Simulation summary

Task: estimate the DFT (PBEsol) result for CoPd2 (Immm) (spins up-up-down-down) (remark: doubtful).
Answer: energy relative to the parallel start 59.10 meV per Co atom